At the DFT-r2SCAN level, LiCrAsO (space group Pmma) shows a ρλ figure of merit along the worst transport axis of 340 ×10⁻¹⁶ Ω m² and a degree of spin polarization of the current of -45 %.
At the DFT-r2SCAN level, scandium monogermanide (space group No. 141) shows a ρλ figure of merit along the worst transport axis of 33.5 ×10⁻¹⁶ Ω m².